Simulation summary

## CdO6PbY2 [R3, #146]
r2SCAN results
principal EFG component Vzz at the Pb site: 7.10 ×10²¹ V/m²
quadrupole asymmetry parameter for lead: 0.00
principal EFG component Vzz at the Cd site: 6.71 ×10²¹ V/m²
quadrupole asymmetry parameter for cadmium: 0.00

## C2H8Br2N4S2Se [P21/c, #14]
r2SCAN+rVV10 results
principal EFG component Vzz at the Se site: -76.5 ×10²¹ V/m²
quadrupole asymmetry parameter for selenium: 0.22

## BaCoHo2O5 [Pnma, #62]
r2SCAN+U results
principal EFG component Vzz at the Ba site: 10.4 ×10²¹ V/m²
quadrupole asymmetry parameter for barium: 0.07
Ba NQCC (absolute value): 59.6 MHz
max. NQR freq. (Ba): 29.8 MHz
principal EFG component Vzz at the Co site: 9.77 ×10²¹ V/m²
quadrupole asymmetry parameter for cobalt: 0.53

## NaSrInBr4 [Imma]
r2SCAN+rVV10 results
principal EFG component Vzz at the Na site: 0.48 ×10²¹ V/m²
quadrupole asymmetry parameter for sodium: 0.58
Na NQCC (absolute value): 1.20 MHz
max. NQR freq. (Na): 0.635 MHz
principal EFG component Vzz at the Sr site: 5.36 ×10²¹ V/m²
quadrupole asymmetry parameter for strontium: 0.95